DFT results

## amorphous GaInSnOx (Ga:In:Sn = 47:29:24)
r2SCAN+rVV10 results
remark: a learned potential made the glass
c_v (harmonic, 100 K): 0.174 J g⁻¹ K⁻¹
c_v (harmonic, 150 K): 0.258 J g⁻¹ K⁻¹
c_v (harmonic, 200 K): 0.325 J g⁻¹ K⁻¹
c_v (harmonic, 250 K): 0.375 J g⁻¹ K⁻¹
c_v (harmonic, 300 K): 0.411 J g⁻¹ K⁻¹
c_v (harmonic, 400 K): 0.458 J g⁻¹ K⁻¹